## SnGa3Ag4La2 (P-4m2, tetragonal)
r2SCAN meta-GGA results
volume of the conventional unit cell (10 atoms): 219.7 Å³

## Al8SbAs7 (F-43m, cubic)
r2SCANh results
volume of the conventional unit cell: 1506 Å³
number of formula units Z: 4
volume per atom: 23.53 Å³

## BN (P-6m2, hexagonal)
r2SCAN+rVV10 results
volume of the conventional unit cell (Z = 2): 34.96 Å³

## AlIn3P3Sb (Amm2, orthorhombic)
r2SCAN meta-GGA results
volume of the conventional unit cell: 424.3 Å³
number of formula units Z: 2